According to r²SCAN, CsO12Se2V3 (P63) has a nearest neighbours (V–O) of 1.65 Å, a nearest neighbours (Se–O) of 1.71 Å and a nearest neighbours (Cs–O) of 3.12 Å.